Ba3ScTi2O9 (P-3m1) was studied in rMS-RPBEl (remark: doubtful), where its formation energy per atom equals -2.91 eV/atom.
Within PBEsol, CaCo₂O₃ (Cmmm) is found to have a formation energy per atom of -1.47 eV/atom.
Within PBEsol, Ti₅WMn₄ (P4/mmm) is found to have a formation energy per atom of -0.20 eV/atom.
Within MS-B86bl, Sr₂RuCuZn₆ (C2/m) (remark: doubtful: it includes the strain energy of another functional's geometry) is found to have a formation energy per atom of -0.12 eV/atom.
LaZnHfAs₃ (P2₁/m) was studied in PBEsol, where its formation energy per atom equals -0.93 eV/atom.
InGa2BSb3P (Cm) was studied in optB86b-vdW (remark: doubtful: it includes the strain energy of another functional's geometry), where its formation energy per atom equals 0.11 eV/atom.
HfNi₆Sb (P4/mmm) was studied in r2SCAN, where its formation energy per atom equals -0.29 eV/atom.
Within HSE06, AlSnS2 (R-3m) (remark: doubtful: it includes the strain energy of another functional's geometry) is found to have a formation energy per atom of -0.80 eV/atom.
Within r2SCAN+rVV10, Ag₂TaSbO₆ (P2₁/c) is found to have a formation energy per atom of -1.71 eV/atom.
kappa-phase Hf₉W₄Co was studied in r2SCAN, where its formation energy per atom equals -0.11 eV/atom.
Within OFR2, TiIr₂ (Fd3̄m) is found to have a formation energy per atom of -0.38 eV/atom.
Ba₂CaPdO₆ (Fm3̄m) was studied in r2SCAN, where its formation energy per atom equals -2.01 eV/atom.
Hf₄IrCu₃ (Pmmm) was studied in r2SCAN, where its formation energy per atom equals -0.35 eV/atom.
Within LDA, SnMo₂S₄Te₂ (Cm) (remark: doubtful: it includes the strain energy of another functional's geometry) is found to have a formation energy per atom of -0.53 eV/atom.
Within r2SCAN, U₂NpZrN₄ (P2/m) is found to have a formation energy per atom of -1.66 eV/atom.
Within LDA, Ba₃RuSb₂O₆ (P3̄m1) (remark: doubtful: it includes the strain energy of another functional's geometry) is found to have a formation energy per atom of -2.02 eV/atom.
Within revTPSS, Ti3N2 (R-3c) (remark: doubtful: it includes the strain energy of another functional's geometry) is found to have a formation energy per atom of -1.52 eV/atom.
Al₄GeO₈ (C2/m) was studied in HSE06, where its formation energy per atom equals -2.81 eV/atom.
AlInGa₄P₂Sb₄ (Cm) was studied in optB88-vdW (remark: doubtful: it includes the strain energy of another functional's geometry), where its formation energy per atom equals -0.15 eV/atom.
Within r2SCAN, FeIr₃ (Pm3̄m) is found to have a formation energy per atom of -0.08 eV/atom.
pyrochlore Lu₂Ge₂O₇ was studied in r2SCAN, where its formation energy per atom equals -2.84 eV/atom.
Within AM05, Ba4Pd4Li3AuZn4 (R3m) (remark: doubtful: it includes the strain energy of another functional's geometry) is found to have a formation energy per atom of -0.39 eV/atom.
LuThPd₂ (Amm2) was studied in r2SCAN, where its formation energy per atom equals -0.87 eV/atom.
Within r2SCAN+rVV10, Li₄Pd₂GeTe (P4̄m2) is found to have a formation energy per atom of -0.66 eV/atom.
HfMoGa₂ (Pnma) was studied in r2SCAN, where its formation energy per atom equals -0.37 eV/atom.
Within r2SCAN+rVV10, ZrCl3 (P63/mcm) is found to have a formation energy per atom of -2.11 eV/atom. As measured, ZrCl3 (phase not stated) has a formation enthalpy of -179 kcal/mol (single crystal, 298.15 K).
Within r2SCAN, ZrZn₂Ga (P4/mmm) is found to have a formation energy per atom of -0.47 eV/atom.
Within vdW-DF2, half-Heusler TiPtSn is found to have a formation energy per atom of -0.70 eV/atom.
Within r2SCAN, Ba₂Pt₄In₃Ge (P4̄m2) is found to have a formation energy per atom of -0.77 eV/atom.
Within r2SCAN, NiS (Cmcm) is found to have a formation energy per atom of -0.36 eV/atom. In experiments on NiS (millerite, R3m), the formation enthalpy is -82 kJ/mol (298.15 K).
C16H14K2N6O5 (C2) was studied in r2SCAN+rVV10, where its formation energy per atom equals -0.34 eV/atom.
Within r2SCAN+rVV10, Ag2CdGeTe2Se2 (C2) is found to have a formation energy per atom of -0.25 eV/atom.